Q: What does HSE06 give for C replacing O (C_O) in RbZn2(HPO4)(PO4) (P-1, no. 2) (2i site at (0.43, 0.7, 0.55))?
A: The (2+/1+) thermodynamic transition level above the valence band edge is 1.15 eV, the (2+/1+) thermodynamic transition level below the conduction band edge is 4.81 eV, the (1+/0) thermodynamic transition level above the valence band edge is 3.23 eV, the (1+/0) thermodynamic transition level below the conduction band edge is 2.73 eV, the (0/1−) thermodynamic transition level above the valence band edge is 4.08 eV and the (0/1−) thermodynamic transition level below the conduction band edge is 1.88 eV.